DFT results

Pt2 V1 W1 (C2/m, #12) was studied in DFT (PBEsol), where its lattice constant a equals 5.358 Å, its lattice constant b equals 8.039 Å, its lattice constant c equals 2.686 Å, its density equals 17.94 g/cm³, its mean distance to the nearest neighbour equals 2.679 Å and its mean distance from V to its 12 nearest neighbours equals 2.737 Å.
Cl6 Na3 Ti1 (P2₁/c, #14) was studied in r2SCAN+U, where its mean on site force constant (Na) equals 28 N/m, its mean on site force constant (Ti) equals 179 N/m and its mean on site force constant (Cl) equals 61 N/m.
The Si(Al) defect in ordered Sc₀.₂₅Al₀.₇₅N (Cm, #8) (on the 2a site, fractional coordinates 0.49, 0, 0.49) was studied in DD-RSH-CAM (remark: further charges may be stable), where its transition level above valence band (+1/0) equals 5.14 eV and its transition level below conduction band (+1/0) equals 0.50 eV.
ordered Y₂Ge₀.₂₅Si₀.₇₅Se (R3̄m, #166) was studied in r2SCAN meta-GGA, where its absorption of a small sphere in water (400 to 700 nm) equals 16 μm²/μm³ and its absorption of a small sphere in water (700 to 1350 nm) equals 6.5 μm²/μm³.
The Nb(Hf) defect in Ba1 Hf1 N2 (P4/nmm, #129) was studied in DD-RSH-CAM, where its transition level above valence band (+1/0) equals 2.24 eV and its transition level below conduction band (+1/0) equals 0.37 eV.
Within HSE06 hybrid DFT, the Cd(Co) defect in Co1 Si1 Ti1 (P6̄2m, #189) (site fraction 1/9) is found to have a density of states within about 0.4 eV of the Fermi level of 0.315 states/eV per atom.
Within HSE06 hybrid DFT, BaGdCuSeS2 (Cmcm) is found to have a calculated least direct gap of 2.17 eV.
Ag1 La1 O1 Sb1 (P4/nmm, #129) was studied in r2SCAN meta-GGA, where its permittivity at 633 nm (ε1) equals 3.1 and its permittivity at 633 nm (ε2) equals 0.82.
Au2 La1 Pd1 Zn2 (Cmmm, #65) was studied in r2SCAN meta-GGA, where its mean Bader charge (La) equals 1.64 e, its mean Bader charge (Pd) equals -0.55 e, its mean Bader charge (Au) equals -0.80 e and its mean Bader charge (Zn) equals 0.25 e.
Within r2SCAN+U, CrSn2F11 (Iba2) is found to have a field gradient Vzz (Cr) of 4.78 ×10²¹ V/m², a field gradient's asymmetry (Cr) of 0.60, a quadrupole coupling size (Cr) of 17.3 MHz, a highest NQR line (Cr) of 9.18 MHz, a field gradient Vzz (Sn) of -14.5 ×10²¹ V/m² and a field gradient's asymmetry (Sn) of 0.35.
Within r2SCAN meta-GGA, Na1 O6 Pb2 Sc1 (R3, #146) is found to have a lowest optical phonon at the zone centre (negative if imaginary) of 124.0 cm⁻¹, a mean electronic relative permittivity of 5.620 and a long-wavelength refractive index (mean over directions) of 2.371.
Within r2SCAN meta-GGA, Ca1 F7 Nb1 (P2₁/m, #11) is found to have an electron density of states mass of 17 m_e, an effective density of conduction states at 300 K of 1.7e+21 per cm³, a distance to the next conduction band of 0.00 eV, a hole mass of 4.9 m_e, a hole density of states mass of 5.6 m_e and an effective density of valence states at 300 K of 3.4e+20 per cm³.
Within r2SCAN meta-GGA, Ga1 Pt3 Zn2 (Cmmm, #65) is found to have a unscreened plasma energy of free electrons of 7.27 eV, a least unscreened plasma energy over polarisations of 6.15 eV, a lowest plasmon of 15.98 eV, a plasmonic quality −ε1/ε2 at 633 nm of 0.42, a sunlight absorbed by an opaque piece of 36 % and a daylight through a 10 nm film of 38 %.
Within HSE06 hybrid DFT, tetragonal BiOI (P4/nmm, #129) is found to have a calculated band gap of 2.32 eV. Measurements on it find a band gap of 1.76 eV.
Ag2 Be1 Ge1 S4 (I4̄2m, #121) was studied in r2SCAN meta-GGA (remark: doubtful), where its hole mass (harmonic mean over directions) equals 0.448 m_e.
Au4 In4 Sr3 (Immm, #71) was studied in r2SCAN meta-GGA, where its permittivity at 633 nm (ε1) equals -4.9 and its permittivity at 633 nm (ε2) equals 14.
Within r2SCAN meta-GGA, Sc4SnSbN (Cmcm) is found to have an electrons per atom (filled shells, Sc 3d) of 1.8, a band centre from the Fermi level (filled shells, Sc 3d) of -2.49 eV, an electrons per atom (filled shells, Sn 5s) of 1.4, a band centre from the Fermi level (filled shells, Sn 5s) of -7.97 eV, an electrons per atom (filled shells, Sn 5p) of 3.4 and a band centre from the Fermi level (filled shells, Sn 5p) of -2.39 eV.
The S(Zn) defect in ordered Hg₀.₅Zn₀.₅S (Pmn2₁, #31) was studied in r2SCAN with HSE06 band edges, where its emission width at 300 K (electron capture at charge +1) equals 0.38 eV.
Within r2SCAN+rVV10, the α-Nd₂S₃(101)/cubic SiGe(110) interface is found to have a work of separation of 0.77 J/m², a shortest distance across of 2.24 Å and an interface dipole of -1.02 eV.
Within r2SCAN meta-GGA, Be1 Ge1 Lu1 (P6̄m2, #187) is found to have a shear modulus of 90 GPa and a Young's modulus of 207 GPa.
Within r2SCAN meta-GGA, the (101) surface of LaZn10Al (I41/amd) is found to have a surface energy of 1.14 J/m2.
Ag2BiCu4O8 (C2/m) was studied in r2SCAN meta-GGA, where its density equals 6.18 g/cm³, its energy above competing phases equals 91 meV/atom, its cohesive energy equals 3.71 eV/atom and its states at Fermi level equals 0.09 per eV per atom.
Pb8SSe7 (P-6m2) was studied in DFT-LDA (remark: doubtful: it includes the strain energy of another functional's geometry), where its formation energy equals -0.39 eV/atom.
Al1 Cu1 Pt2 W2 (P2₁/m, #11) was studied in EAM (force field), where its volume equals 15.3 Å³/atom.
Within r2SCAN+U, Ag4Mn3O8 (R32) is found to have a mean Bader basin volume (Ag) of 17.1 Å³, a mean Bader basin volume (Mn) of 6.8 Å³ and a mean Bader basin volume (O) of 11.0 Å³.
La2PtTe (R3m) was studied in r2SCAN+rVV10, where its nearest neighbours (La–Pt) equals 2.97 Å and its nearest neighbours (La–Te) equals 3.34 Å.
Within r2SCAN meta-GGA, Ac2 Li1 O6 Sb1 (C2/m, #12) is found to have a mean electron effective mass of 0.55 m_e.
Sb3 Tb4 (I4̄3d, #220) was studied in r2SCAN+rVV10, where its field gradient Vzz (Sb) equals 8.21 ×10²¹ V/m², its field gradient's asymmetry (Sb) equals 0.00, its quadrupole coupling size (Sb) equals 108 MHz and its highest NQR line (Sb) equals 32.3 MHz.
Within DFT (PBEsol), Al2 Mg3 O12 Si3 (Ia3̄d, #230) is found to have a highest phonon at Γ with LO-TO splitting of 1038 cm⁻¹.
Au2 Ga1 Ge1 Sr1 (P4/nmm, #129) was studied in r2SCAN meta-GGA, where its reflectance (450 nm) equals 56 %, its reflectance (550 nm) equals 59 %, its reflectance (633 nm) equals 53 % and its reflectance (650 nm) equals 52 %.
B1 La1 N2 (P1̄, #2) was studied in r2SCAN meta-GGA, where its isochoric specific heat at 298 K equals 0.354 J/(g K).
BaLaGe (Cmcm) was studied in r2SCAN meta-GGA, where its mean Bader charge (Ba) equals 1.06 e, its mean Bader charge (La) equals 0.93 e and its mean Bader charge (Ge) equals -1.99 e.